When NiMnSc2O6 in R3 is calculated with r²SCAN+U, the net magnetic moment is 0.00 μB/formula unit. We ran PBEsol on Co2Au2In3Sn in Pmm2 (remark: another spin order may be lower) and found that its net magnetic moment is 1.75 μB/formula unit. When Co2FeNi in P-3m1 is calculated with r2SCAN, the net magnetic moment is 7.33 μB/formula unit. We ran PBEsol on Co10NiPt5 in Pm (remark: another spin order may be lower) and found that its net magnetic moment is 20.44 μB/formula unit.